First-principles data

With PET-OMat-S (machine-learned potential), we obtain for Pd₅NiTe₆ in No. 164 a conventional cell volume of 257.3 Å³ and a number of formula units Z of 1.
Calculations on Ta₆Cr₇ in No. 166 with r²SCAN yield a volume of the unit cell (hexagonal axes) of 567.5 Å³, a number of formula units Z of 3 and a volume per atom of 14.55 Å³.
Calculations on WCo₅ in No. 189 with r²SCAN yield a unit cell volume of 67.98 Å³, a number of atoms in the cell of 6 and a volume per atom of 11.33 Å³.
With GGA-PBEsol, we obtain for Pt₂Ni₃Pb₄ in No. 156 a unit cell volume of 168.1 Å³, a number of atoms in the cell of 9 and a volume per atom of 18.67 Å³.
Calculations on NaCaFeO₂F₂ in No. 129 with r2SCAN+U yield a volume of the conventional unit cell of 177.1 Å³ and a number of formula units Z of 2.
With rigid-ion Morse (force field), we obtain for kyanite (Al₂SiO₅) a cell volume of 290.8 Å³ and a number of atoms in the cell of 32.
With r2SCAN+rVV10, we obtain for NaHfSeS in R-3m a unit cell volume (hexagonal axes) of 489.4 Å³, a number of atoms in the cell of 24 and a volume per atom of 20.39 Å³.
Calculations on CaMgY₂O₈ in No. 8 with r²SCAN yield a volume of the conventional unit cell (24 atoms) of 307.5 Å³ and a volume per atom of 12.81 Å³.